crystal & symmetry & functional & remark & result \\
\hline
CaLiPb & No. 139 & HSE06 & - & cell volume (Z = 4) 328.6 Å³ \\
Cd$_3$Zn$_2$Se$_5$ & No. 8 & HISS & - & unit cell volume (20 atoms) 520.2 Å³ \\
Ba$_5$In$_4$Te$_4$S$_7$ & No. 44 & RPBE & - & volume of the conventional unit cell (Z = 2) 1386 Å³; volume per atom 34.64 Å³ \\
Ta$_2$W$_4$Mo & No. 166 & r2SCAN+SOC & - & cell volume (hexagonal axes, 21 atoms) 343.6 Å³ \\
Zr$_3$Co$_2$RhCu$_3$Si$_6$ & No. 22 & PBEsol & - & cell volume 832.7 Å³; number of atoms in the cell 60 \\
SiPCl & Ima2 & PET-MAD-S 1.6+D3(BJ) (machine-learned potential) & doubtful: it relaxed to a cell whose proportions differ from the given one's by over 8% & unit-cell volume 308.9 Å³; number of atoms in the cell 12 \\
La2C2I & P3121 & r2SCAN & - & unit cell volume (Z = 3) 361.8 Å³ \\
Cs$_2$PbCl$_2$Br$_2$ & No. 139 & r2SCAN & - & unit-cell volume 580.3 Å³; number of atoms in the cell 14 \\
ZrS$_3$ (zirconium trisulfide) & No. 11 & HSE06+D3 & - & unit cell volume 168.6 Å³; number of formula units Z 2; volume per atom 21.07 Å³ \\
epsilon-Ti2N & P42/mnm & vdW-DF & - & unit cell volume (Z = 2) 76.84 Å³; volume per atom 12.81 Å³ \\
Y3Pd4Ga7 & Immm & r2SCAN & - & unit-cell volume (28 atoms) 503.7 Å³ \\
Ni$_3$Si$_2$ & No. 11 & r2SCAN & - & cell volume V 112.2 Å³; number of atoms in the cell 10 \\